Crystal & Space group & Method & Real relative permittivity (n² − k²) at 633 nm & Imaginary dielectric function ε$_2$(633 nm) \\
\hline
NiAs-type CrSe & - & DFT (r2SCAN) & -0.18 & 3.8 \\
BaPd2SbP & I4/mmm & DFT (r2SCAN) & 0.76 & 10 \\
Sr2Pt3Sn & R-3m & DFT (r2SCAN) & -8.8 & 12 \\
SrCo3Ga2 & P6/mmm & DFT (r2SCAN) & -4.6 & 14 \\